Calculated properties

TiMnBe (space group Imma); r2SCAN; unit cell volume 150.8 Å³; number of atoms in the cell 12
LaScF6 (space group P-3m1); PET-MAD-S 1.6 (machine-learned potential); unit cell volume 118.8 Å³; number of formula units Z 1
AgPbBiO2Te (space group P4/nmm); r2SCAN+rVV10; unit cell volume 245.2 Å³; number of formula units Z 2
Cs8In27Sb19 (space group R3); r2SCAN+rVV10; unit cell volume (hexagonal axes) 5636 Å³; number of formula units Z 3